First-principles data

intermetallic Y2MgZn3Ga4 (P-4m2, tetragonal) | DFT-r2SCAN | unscreened Drude plasma energy 4.35 eV | lowest principal unscreened plasma frequency 3.19 eV | lowest plasmon energy ħω_pl 13.73 eV | −ε_1/ε_2 at 633 nm 0.13 | solar absorptance of an opaque sample 40 % | visible transmittance T_vis at a film thickness of 10 nm 19 %
C7H3NO4Pb (P2_1/c, monoclinic) | DFT-HSE06 | theoretical energy band gap of an isolated layer 4.17 eV
potassium beryllium arsenide K4BeAs2 (R-3m, rhombohedral), absolute temperature 300 K | r²SCAN+rVV10 | lattice thermal conductivity κ_L of an individual 100 nm crystallite along the a axis 1.2 W/m·K | intragrain lattice thermal conductivity along b for a grain size of 100 nm 1.2 W/m·K | lattice contribution to the thermal conductivity along c within one grain of size 100 nm 0.96 W/m·K
CoC8O4F4·4H2O (P-1, triclinic) | r²SCAN+U+rVV10 | elastic stiffness C24 0.9 GPa | elastic stiffness C25 -3.6 GPa | elastic stiffness C26 -1.6 GPa | elastic stiffness C34 -3.3 GPa | elastic stiffness C35 -32.6 GPa | elastic stiffness C36 12.7 GPa